Calculated properties

r2SCAN+U run on KIn2PuI6 [R3] finished: electrons per atom (filled shells, Pu 5f) = 5.3, band centre from the valence band top (filled shells, Pu 5f) = -1.43 eV, electrons per atom (filled shells, I 5p) = 5.3, band centre from the valence band top (filled shells, I 5p) = -2.03 eV
r2SCAN meta-GGA run on CaAg4F6 [P1] finished: electrons per atom (filled shells, Ag 4d) = 9.9, band centre from the valence band top (filled shells, Ag 4d) = -1.33 eV, electrons per atom (filled shells, F 2p) = 5.7, band centre from the valence band top (filled shells, F 2p) = -3.50 eV
r2SCAN meta-GGA run on orthorhombic Cu3ScO6 [Cmmm, no. 65] finished: electrons per atom (filled shells, Cu 3d) = 8.9, band centre from the valence band top (filled shells, Cu 3d) = -3.69 eV, electrons per atom (filled shells, Sc 3d) = 1.1, band centre from the valence band top (filled shells, Sc 3d) = -3.26 eV, electrons per atom (filled shells, O 2p) = 5.0, band centre from the valence band top (filled shells, O 2p) = -3.32 eV
r2SCAN+rVV10 run on monoclinic SnAsSe4 [C2/m, no. 12] finished: electrons per atom (filled shells, Se 4p) = 4.3, band centre from the Fermi level (filled shells, Se 4p) = -2.44 eV
r2SCAN+U run on Mn3Al4Cr2O12 [C2/m] finished: electrons per atom (filled shells, O 2p) = 5.2, band centre from the valence band top (filled shells, O 2p) = -3.77 eV
r2SCAN+rVV10 run on orthorhombic Rh3Au2Bi8 [Cmmm, no. 65] finished: electrons per atom (filled shells, Rh 4d) = 8.5, band centre from the Fermi level (filled shells, Rh 4d) = -2.20 eV, electrons per atom (filled shells, Au 5d) = 9.7, band centre from the Fermi level (filled shells, Au 5d) = -4.71 eV, electrons per atom (filled shells, Bi 6s) = 1.9, band centre from the Fermi level (filled shells, Bi 6s) = -10.91 eV
r2SCAN meta-GGA run on tetragonal VRu4Ga3 [I4/mmm, no. 139] finished: electrons per atom (filled shells, V 3d) = 3.6, band centre from the Fermi level (filled shells, V 3d) = -2.57 eV, electrons per atom (filled shells, Ru 4d) = 7.4, band centre from the Fermi level (filled shells, Ru 4d) = -2.34 eV, electrons per atom (filled shells, Ga 4s) = 1.0, band centre from the Fermi level (filled shells, Ga 4s) = -7.53 eV
r2SCAN meta-GGA run on orthorhombic SbO2F [Pnna, no. 52] finished: electrons per atom (filled shells, F 2p) = 5.6, band centre from the valence band top (filled shells, F 2p) = -4.30 eV
r2SCAN meta-GGA run on tetragonal Ti4VBi2 [I4/mcm, no. 140] finished: electrons per atom (filled shells, Bi 6p) = 3.8, band centre from the Fermi level (filled shells, Bi 6p) = -2.63 eV
r2SCAN meta-GGA run on tetragonal LaY3Ag4 [P4/mmm, no. 123] finished: electrons per atom (filled shells, Ag 4d) = 9.7, band centre from the Fermi level (filled shells, Ag 4d) = -5.17 eV
r2SCAN+rVV10 run on monoclinic K2Li2ThTe4 [C2/m, no. 12] finished: electrons per atom (filled shells, K 3p) = 6.0, band centre from the valence band top (filled shells, K 3p) = -13.63 eV, electrons per atom (filled shells, Th 6d) = 2.4, electrons per atom (filled shells, Th 5f) = 0.6, band centre from the valence band top (filled shells, Th 5f) = -0.75 eV, electrons per atom (filled shells, Te 5s) = 1.7
r2SCAN+rVV10 run on tetragonal Tl3Re2NBr10 [I4/mmm, no. 139] finished: electrons per atom (filled shells, N 2p) = 3.6, band centre from the valence band top (filled shells, N 2p) = -4.78 eV, electrons per atom (filled shells, Br 4p) = 5.3, band centre from the valence band top (filled shells, Br 4p) = -2.07 eV